Calculated properties

Gd3Ga5O12 (gadolinium gallium garnet) (Ia-3d), Mössbauer signal from 155Gd nuclei / DFT-r2SCAN / δ(Gd) relative to the SmPd3 source 0.53 mm/s / quadrupolar coupling constant at the Gd nucleus -4.06 mm/s / Vzz(Gd) -9.22 ×10²¹ V/m² / quadrupole asymmetry parameter for gadolinium 0.68
Al1 Gd1 (Cmcm), Mössbauer signal from 155Gd nuclei / DFT-r2SCAN / δ(Gd) relative to the SmPd3 source 0.30 mm/s / quadrupolar coupling constant at the Gd nucleus -3.96 mm/s / Vzz(Gd) -8.99 ×10²¹ V/m² / quadrupole asymmetry parameter for gadolinium 0.92
Gd2Ir2O7 (Fd-3m), 155Gd Mössbauer spectrum / DFT-r2SCAN / δ(Gd) relative to the SmPd3 source 0.52 mm/s / quadrupolar coupling constant at the Gd nucleus -10.28 mm/s / Vzz(Gd) -23.4 ×10²¹ V/m² / quadrupole asymmetry parameter for gadolinium 0.00
Gd1 Sb2 (Cmce), Mössbauer signal from 155Gd nuclei / r2SCAN+rVV10 / δ(Gd) relative to the SmPd3 source 0.61 mm/s / quadrupolar coupling constant at the Gd nucleus 1.97 mm/s / Vzz(Gd) 4.48 ×10²¹ V/m² / quadrupole asymmetry parameter for gadolinium 0.59